YRe4Si2 (space group P42/mnm) was studied in DFT-r2SCAN, where its energy above the hull (EAH) equals 0.0 meV per atom, its cohesive energy equals 6.75 eV/atom, its DOS at EF equals 0.49 per eV per atom, its γ_bare equals 8.05 mJ/(mol K²), its crystal density equals 13.23 g/cm³ and its formation enthalpy with spin-orbit coupling equals -0.500 eV/atom.
Within r2SCAN+rVV10, CrP₂S₆ (space group No. 146) is found to have an energy above the hull (EAH) of 79 meV per atom, a cohesive energy of 3.67 eV/atom, a DOS at EF of 0.65 per eV per atom, a γ_bare of 13.86 mJ/(mol K²) and a crystal density of 2.73 g/cm³.